Within r2SCAN, CaSc5Pt6 (space group Cmmm) is found to have an interband ε2 (3 eV) of 3.6 and an interband ε2 (5 eV) of 16.

La3YCo (space group C2/m, no. 12) was studied in r2SCAN, where its interband ε2 (3 eV) equals 13 and its interband ε2 (5 eV) equals 4.1.

Within r2SCAN, YMn4B (space group P6/mmm, no. 191) is found to have an interband ε2 (0.5 eV) of 54, an interband ε2 (0.75 eV) of 40, an interband ε2 (1 eV) of 38, an interband ε2 (1.25 eV) of 25, an interband ε2 (1.5 eV) of 20 and an interband ε2 (2 eV) of 19.

ScHfIr6 (space group P4/mmm, no. 123) was studied in r2SCAN, where its interband ε2 (3 eV) equals 22 and its interband ε2 (5 eV) equals 15.

Within r2SCAN, Rh4In3Ga (space group P4/mmm, no. 123) is found to have an interband ε2 (3 eV) of 11 and an interband ε2 (5 eV) of 6.8.

Within r2SCAN, Cu8Ag (space group Immm) is found to have an interband ε2 (0.5 eV) of 26, an interband ε2 (0.75 eV) of 5.7, an interband ε2 (1 eV) of 2.2, an interband ε2 (1.25 eV) of 1.1, an interband ε2 (1.5 eV) of 0.75 and an interband ε2 (2 eV) of 7.2.

Within r2SCAN, Ca2Ge2Si (space group C2/m, no. 12) is found to have an interband ε2 (3 eV) of 16 and an interband ε2 (5 eV) of 7.5.

Within r2SCAN, Pd2AgTl (space group P4/mmm, no. 123) is found to have an interband ε2 (3 eV) of 9.1 and an interband ε2 (5 eV) of 5.5.